Q: What does r2SCAN meta-GGA give for the interface between LaNi₃ and ZnO(0001̄)?
A: The interface energy is -3.50 J/m².